At the r²SCAN level, NbSi2TaY2 (#115) shows a distance to the convex hull of 0.0 meV/atom, an atomization energy per atom of 6.03 eV/atom, a density of states at the Fermi level of 0.32 per eV per atom, a bare Sommerfeld coefficient of 4.50 mJ/(mol K²), a crystal density of 6.76 g/cm^3 and a formation enthalpy with spin-orbit coupling of -0.699 eV/atom.
At the r²SCAN level, AlGdZn (#194) shows a distance to the convex hull of 15 meV/atom, an atomization energy per atom of 3.50 eV/atom, a density of states at the Fermi level of 0.44 per eV per atom, a bare Sommerfeld coefficient of 3.09 mJ/(mol K²) and a crystal density of 6.57 g/cm^3.
According to r²SCAN, CuInMg2S4 (#121) has a S_vib at 50 K of 26.4 J/(mol K), a S_vib at 100 K of 76.0 J/(mol K), a S_vib at 200 K of 166.4 J/(mol K), a S_vib at 298 K of 233.6 J/(mol K), a S_vib at 600 K of 365.6 J/(mol K) and a S_vib at 1000 K of 465.6 J/(mol K).
According to r2SCAN+rVV10, TlTmSe2 (R-3m) has an isochoric molar heat capacity at 50 K of 52.8 J/(mol K), an isochoric molar heat capacity at 100 K of 81.2 J/(mol K), an isochoric molar heat capacity at 200 K of 94.4 J/(mol K), an isochoric molar heat capacity at 298 K of 97.2 J/(mol K), an isochoric molar heat capacity at 600 K of 99.2 J/(mol K) and an isochoric molar heat capacity at 1000 K of 99.6 J/(mol K).
According to r²SCAN, calcium hydrogen difluoride (Ca(HF2)2) (#70) has an isochoric molar heat capacity at 50 K of 23.1 J/(mol K), an isochoric molar heat capacity at 100 K of 60.2 J/(mol K), an isochoric molar heat capacity at 200 K of 94.5 J/(mol K), an isochoric molar heat capacity at 298 K of 111.3 J/(mol K), an isochoric molar heat capacity at 600 K of 143.5 J/(mol K) and an isochoric molar heat capacity at 1000 K of 160.3 J/(mol K).
At the r2SCAN, harmonic, at constant volume level, SnZr3 (#221) shows a r²SCAN-calculated harmonic lattice heat capacity C_v at 298 K of 96.4 J/(mol K).
According to PBEsol+DMFT, Co2Pb5 (#166) has a Sommerfeld coefficient of 14.091 mJ/(mol K²).
At the r²SCAN level, ordered Zr0.5Ti0.5In (#123) shows a distance to the convex hull of 26 meV/atom, an atomization energy per atom of 4.13 eV/atom, a density of states at the Fermi level of 0.51 per eV per atom, a bare Sommerfeld coefficient of 2.40 mJ/(mol K²) and a crystal density of 7.40 g/cm^3.
At the PBEsol+DMFT level, Co3Cu (P-6m2) shows a Sommerfeld coefficient of 53.72 mJ/(mol K²).
According to r²SCAN, Al4Co2GaZr (#139) has a distance to the convex hull of 8 meV/atom, an atomization energy per atom of 4.58 eV/atom, a density of states at the Fermi level of 0.36 per eV per atom, a bare Sommerfeld coefficient of 6.72 mJ/(mol K²) and a crystal density of 5.61 g/cm^3.
According to PET-OMAD-S (machine-learned potential), Mg3NSb (Pm-3m) has a direction-averaged CLTE at 300 K of 13.62 ×10⁻⁶ K⁻¹, a Gruneisen gamma at 300 K of 1.525, a C_p at 300 K of 110.60 J/(mol K) and a S at 298.15 K of 127.00 J/(mol K).
According to PBEsol+DMFT, Sr2NiO3F (P4/nmm) has a Sommerfeld coefficient of 46.298 mJ/(mol K²).
At the r²SCAN level, Rh3Ti (#221) shows a Cp at 300 K of 98.0 J/(mol K), a specific heat capacity at 300 K of 0.275 J g⁻¹ K⁻¹ and an electronic heat capacity of 2.4 J/(mol K).
According to r²SCAN, CCo2GeLa2Sn (#8) has a distance to the convex hull of 51 meV/atom, an atomization energy per atom of 5.08 eV/atom, a density of states at the Fermi level of 0.56 per eV per atom, a bare Sommerfeld coefficient of 9.17 mJ/(mol K²), a crystal density of 7.26 g/cm^3 and a formation enthalpy with spin-orbit coupling of -0.497 eV/atom.
At the r2SCAN+rVV10 level, ordered Sn0.75Ge0.25Te (#123) shows a distance to the convex hull of 31 meV/atom, an atomization energy per atom of 3.26 eV/atom, a density of states at the Fermi level of 0.008 per eV per atom, a bare Sommerfeld coefficient of 0.036 mJ/(mol K²), a crystal density of 6.42 g/cm^3 and a formation enthalpy with spin-orbit coupling of -0.187 eV/atom.
According to r²SCAN, CoMn2Na2S6 (#12) has a distance to the convex hull of 38 meV/atom, an atomization energy per atom of 3.74 eV/atom, a density of states at the Fermi level of 0.30 per eV per atom, a bare Sommerfeld coefficient of 7.7 mJ/(mol K²) and a crystal density of 3.30 g/cm^3.
At the r2SCAN, quasi-harmonic to first order, at constant pressure, with the electrons' part, if any level, Hf3Ni2Ta (#227) shows a r2SCAN isobaric heat capacity at 300 K of 150.6 J/(mol K).
At the r²SCAN level, NiSi3Y2 (#69) shows a distance to the convex hull of 0.0 meV/atom, an atomization energy per atom of 5.39 eV/atom, a density of states at the Fermi level of 0.43 per eV per atom, a bare Sommerfeld coefficient of 6.06 mJ/(mol K²) and a crystal density of 4.81 g/cm^3.
According to r²SCAN, Hf2InN (P63/mmc) has a distance to the convex hull of 0.0 meV/atom, an atomization energy per atom of 6.11 eV/atom, a density of states at the Fermi level of 0.36 per eV per atom, a bare Sommerfeld coefficient of 3.40 mJ/(mol K²), a crystal density of 12.05 g/cm^3 and a formation enthalpy with spin-orbit coupling of -1.139 eV/atom.
According to r²SCAN, IrZnIn4 (I4/mcm) has a distance to the convex hull of 19 meV/atom, an atomization energy per atom of 3.22 eV/atom, a density of states at the Fermi level of 0.40 per eV per atom, a bare Sommerfeld coefficient of 5.70 mJ/(mol K²), a crystal density of 9.54 g/cm^3 and a formation enthalpy with spin-orbit coupling of -0.182 eV/atom.
According to PBEsol+DMFT, CaCu3O4 (#65) (-1.5% strain applied along the [010] axis) has a Sommerfeld coefficient of 25.152 mJ/(mol K²).
According to PBEsol+DMFT, Al2Mn2NiTi2V (#115) has a Sommerfeld coefficient of 74.792 mJ/(mol K²).
At the r²SCAN level, S6Sb2Ta3 (#193) shows a distance to the convex hull of 22 meV/atom, an atomization energy per atom of 5.20 eV/atom, a density of states at the Fermi level of 0.32 per eV per atom, a bare Sommerfeld coefficient of 8.2 mJ/(mol K²), a crystal density of 6.69 g/cm^3 and a formation enthalpy with spin-orbit coupling of -0.958 eV/atom.
According to r2SCAN, harmonic, Hf2IrN2 (I4/mmm) has a r2SCAN ratio of the top to the bottom of the first phonon gap (1 if gapless) of 1.93, a r2SCAN zero-point vibrational energy of 56.0 meV/atom and a vib. entropy (298 K, r2SCAN) of 128.0 J/(mol K).